Computed values

* Ag2CdSiSe2S2 (space group Fmm2), valence-band holes: r2SCAN + SOC (remark: The undoped crystal's own electrons and holes change the coefficient by 10 μV/K or more up to 10¹⁸ per cm³ at 900 K, and the second set's often at heavier doping and lower temperature too. Those values hang on the gap, and on giving electrons and holes the same relaxation time. r2SCAN usually makes a gap too narrow. HSE06 gives these bands a gap of 1.54 eV) Seebeck coefficient at 900 K (doping 1e+18 per cm³) 568 μV/K, Seebeck coefficient at 900 K (doping 1e+19 per cm³) 506 μV/K, Seebeck coefficient at 900 K (doping 1e+20 per cm³) 312 μV/K, Seebeck coefficient at 900 K (doping 1e+21 per cm³) 134 μV/K
* Na4TeO5 (space group P-1), conduction-band electrons: HSE06 + SOC Seebeck coefficient at 900 K (doping 1e+18 per cm³) -536 μV/K, Seebeck coefficient at 900 K (doping 1e+19 per cm³) -339 μV/K, Seebeck coefficient at 900 K (doping 1e+20 per cm³) -158 μV/K